crystal, symmetry, case, theory, remark, result
trigonal Ba3P6O6N8, "P-3, trigonal", "Mn_Ba center, Wyckoff 2d, x = 1/3, y = 2/3, z = 0.11", hybrid DFT (HSE06), -, ε(-/0) − E_v 4.46 eV; E_c − ε(-/0) 1.57 eV; ε(2-/-) − E_v 5.55 eV; E_c − ε(2-/-) 0.47 eV
Fm-3m ScB12(100) on Pcca BiGaO3(001), -, -, r2SCAN+rVV10, -, shortest interatomic distance across the interface 1.41 Å; potential step due to the interface dipole -0.334 eV
glassy zinc indium oxide (In/(Zn+In) = 0.43), -, -, r2SCAN+rVV10, a learned potential made the glass, dens. 6.249 g cm⁻³; elastic modulus (E) 101.721 GPa; cation coordination number (mean) 4.719; mean nearest-neighbour bond distance 2.070 Å; formation energy E_f -1.642 eV/atom
Yb3TlN, Pm-3m, -, DFT (r2SCAN), -, real part of the dielectric constant at a wavelength of 633 nm 7.0; Im(ε) at 633 nm 8.8